{"formula": "LiTl2PaTe4", "sg": "P2/m", "xc": "r2SCAN + spin-orbit coupling", "r2SCAN Eg w/ SOC [eV]": 0.26}
{"formula": "Y4MgRh5", "sg": "P4/mmm", "xc": "r²SCAN", "L*": 75, "CIELAB red-green coordinate a*": 2, "colour coordinate b*": 18, "chroma C*": 18}
{"formula": "Li4CdGe2S7", "sg": "Cc", "xc": "r²SCAN", "first-neighbor distance r(Ge–S) [Å]": 2.17, "first-neighbor distance r(Li–S) [Å]": 2.39, "first-neighbor distance r(Cd–S) [Å]": 2.54}
{"formula": "Nd2US5", "sg": "Pnma", "xc": "r2SCAN+U and PBEsol+U", "maximum polar-mode LO frequency ωLO [1/cm]": 337}
{"formula": "cadmium selenide (CdSe)", "sg": "R3m", "xc": "r2SCAN+rVV10 shifted to the HSE06 gap", "calculated absorption onset relative to the band gap [eV]": 0.03, "direct-transition absorption onset at α = 10 × 10⁴ cm⁻¹ [eV]": 2.99, "optical absorption coefficient for vertical transitions at a wavelength of 589 nm [per μm]": 5.4, "ideal solar cell efficiency η (thickness L = 0.5 μm, direct absorption) [%]": 29.6}
{"formula": "palladium (001)/zirconia (111) (baddeleyite structure)", "xc": "r2SCAN+rVV10 with HSE06 band edges", "n-type barrier height [eV]": 1.95}
{"formula": "NbNiZn", "sg": "P63/mmc", "xc": "r²SCAN", "electron occupation of the 4d subshell per niobium atom": 4.7, "occupied Nb 4d band center relative to the Fermi level [eV]": -2.67, "electron occupation of the 3d subshell per nickel atom": 8.9, "occupied Ni 3d band center relative to the Fermi level [eV]": -2.19, "electron occupation of the 3d subshell per zinc atom": 9.9, "occupied Zn 3d band center relative to the Fermi level [eV]": -7.65}
{"formula": "Hf2Pt2AlBi", "sg": "I-42d", "xc": "r²SCAN", "first-neighbor distance r(Hf–Pt) [Å]": 2.63, "first-neighbor distance r(Pt–Al) [Å]": 2.67, "first-neighbor distance r(Pt–Bi) [Å]": 2.82}
{"formula": "Y2CoZn", "sg": "P21/m", "xc": "r²SCAN", "mean Bader atomic volume of yttrium [Å3]": 18.1, "mean Bader atomic volume of cobalt [Å3]": 26.4, "mean Bader atomic volume of zinc [Å3]": 25.2}
{"formula": "aluminum phosphate (AlPO4)", "sg": "P6222", "case": "electrons in the conduction band", "xc": "r2SCAN + spin-orbit coupling", "largest ratio of power factor to scattering time at room temperature [×10¹⁰ W/(m K² s)]": 3.0, "largest ratio of power factor to scattering time at 900 K [×10¹⁰ W/(m K² s)]": 17}
{"formula": "Ba3Y2WO9", "sg": "P-3m1", "xc": "r²SCAN", "EFG tensor eigenvalue Vzz for Y [×10²¹ V/m²]": -0.25, "asymmetry parameter of the electric field gradient at Y": 0.00, "EFG tensor eigenvalue Vzz for W [×10²¹ V/m²]": 2.78, "asymmetry parameter of the electric field gradient at W": 0.00}
{"formula": "BaSr3Zn8", "sg": "P3m1", "xc": "r²SCAN", "electron occupation of the 5p subshell per barium atom": 6.0, "occupied Ba 5p band center relative to the Fermi level [eV]": -13.88, "electron occupation of the 3d subshell per zinc atom": 10, "occupied Zn 3d band center relative to the Fermi level [eV]": -7.29}
{"formula": "LaBS3O12", "sg": "C2/c", "xc": "r²SCAN", "formation energy from the elements [eV/atom]": -2.01}
{"formula": "Sc2MgRh5B2", "sg": "P4/mbm", "xc": "Meep, on r2SCAN", "WGP extinction ratio at 193 nm [dB]": 17.3, "WGP transmission T (λ = 193 nm) [%]": 29}
{"formula": "Zr4Ru2Rh", "sg": "R-3m", "xc": "r²SCAN", "4d-projected local density of states at the Fermi level per eV per zirconium atom": 0.49, "4d-projected local density of states at the Fermi level per eV per ruthenium atom": 0.23, "4d-projected local density of states at the Fermi level per eV per rhodium atom": 0.14}
{"formula": "Zn13Ga3", "sg": "Amm2", "xc": "r²SCAN", "mean Bader atomic volume of zinc [Å3]": 16.8, "mean Bader atomic volume of gallium [Å3]": 18.8}
{"formula": "Hf5S5Se3Te2", "sg": "Cm", "case": "freestanding sheet, 2L", "xc": "HSE06+D3", "energy of cleavage [J/m²]": 0.25}
{"formula": "N57.14Si42.86 glass", "case": "Y replacing Si", "xc": "HSE06", "remark": "this method failed its lab check in oxides; a learned potential made the glass; the carrier often lies away from the defect", "SD of the (0/-1) level above EV over sites [eV]": 0.27}
{"formula": "Ru2PdPtO8", "sg": "Immm", "xc": "MS0", "remark": "doubtful: the cell and its end members may not have kept one structure", "alloy formation enthalpy from the Cmmm parent compounds RuPdO4 and RuPtO4 [meV per atom]": 6.962}
{"formula": "IrPtGa2", "sg": "P4/mmm", "xc": "r²SCAN", "EFG tensor eigenvalue Vzz for Ga [×10²¹ V/m²]": -2.24, "asymmetry parameter of the electric field gradient at Ga": 0.00, "magnitude of the Ga quadrupole coupling constant [MHz]": 9.27, "maximum gallium nuclear quadrupole resonance (NQR) frequency [MHz]": 4.64}
{"formula": "CsDyZnSe3", "sg": "Cmcm", "case": "T/K = 600", "xc": "r2SCAN+rVV10", "50% quantile of the κL-weighted phonon frequency distribution for a 100 nm grain size [1/cm]": 43, "90% quantile of the κL-weighted phonon frequency distribution for a 100 nm grain size [1/cm]": 134}
{"formula": "NiZr6N4", "sg": "Cmcm", "xc": "r²SCAN", "optical dielectric constant (real part, 633 nm)": -5.6, "ε2 at 633 nm": 18}
{"formula": "MnCoB2", "sg": "Amm2", "xc": "r²SCAN", "optical dielectric constant (real part, 633 nm)": 2.2, "ε2 at 633 nm": 21}
{"formula": "C24H21F2NO3", "sg": "P1", "xc": "r2SCAN+rVV10", "energy above the convex hull [meV per atom]": 212, "crystal binding energy relative to isolated atoms [eV/atom]": 5.11, "mass density [g/cm^3]": 1.47}
{"formula": "Ba3Ga3N5", "sg": "C2/c", "xc": "r²SCAN", "electron density-of-states effective mass [m0]": 0.34, "effective density of states for electrons at room temperature [cm⁻³]": 5e+18, "CB1–CB2 separation [eV]": 0.37, "effective mass of holes [m0]": 2.7, "density of states effective mass of holes [m0]": 2.5, "effective density of states at the valence band edge at room temperature [cm⁻³]": 9.7e+19}
{"formula": "BaMnPF", "sg": "P4/nmm", "xc": "r²SCAN", "magnitude of the Mn quadrupole coupling constant [MHz]": 23.4, "maximum manganese nuclear quadrupole resonance (NQR) frequency [MHz]": 7.02, "EFG tensor eigenvalue Vzz for P [×10²¹ V/m²]": -1.15, "asymmetry parameter of the electric field gradient at P": 0.00, "EFG tensor eigenvalue Vzz for F [×10²¹ V/m²]": 1.23, "asymmetry parameter of the electric field gradient at F": 0.00}
{"formula": "Fm-3m Cu(100) on Fm-3m SrO(100)", "xc": "r2SCAN+rVV10", "remark": "this method failed a lab check: work of separation", "interfacial work of separation [J/m²]": 0.921}
{"formula": "Ag2CdSiSe4", "sg": "I-42m", "xc": "r²SCAN", "lattice parameter a [Å]": 5.833, "unit cell dimension c [Å]": 12.10, "mass density [g/cm^3]": 5.425, "avg. NN distance rNN [Å]": 2.430}
{"formula": "GdBiO4", "sg": "P21/c", "xc": "r²SCAN", "absolute local spin moment on Gd including SOC [μB]": 6.82}
{"formula": "TeSO4", "sg": "Ima2", "case": "p-type transport", "xc": "HSE06 + spin-orbit coupling", "thermoelectric power at 600 K and a carrier density of 1e+18 cm⁻³ [μV K⁻¹]": 781, "thermoelectric power at 600 K and a carrier density of 1e+19 cm⁻³ [μV K⁻¹]": 582, "thermoelectric power at 600 K and a carrier density of 1e+20 cm⁻³ [μV K⁻¹]": 384, "thermoelectric power at 600 K and a carrier density of 1e+21 cm⁻³ [μV K⁻¹]": 185}
{"formula": "alpha-lithium orthoborate", "case": "electrons in the conduction band", "xc": "HSE06 + spin-orbit coupling", "largest ratio of power factor to scattering time at room temperature [×10¹⁰ W/(m K² s)]": 3.7, "largest ratio of power factor to scattering time at 600 K [×10¹⁰ W/(m K² s)]": 10, "largest ratio of power factor to scattering time at 900 K [×10¹⁰ W/(m K² s)]": 18}
{"formula": "Ba3Se2S", "sg": "C2/c", "xc": "r2SCAN+rVV10", "rms vibrational amplitude of S in the a direction at 298 K [Å]": 0.109, "b-axis RMS displacement of S at 298 K [Å]": 0.111, "rms thermal displacement of S atoms parallel to c at 298 K [Å]": 0.109}